At the DFT (PBE) level, Li13Sn5 [P-3m1] shows a magnetic moment per formula unit of 0.00 μB.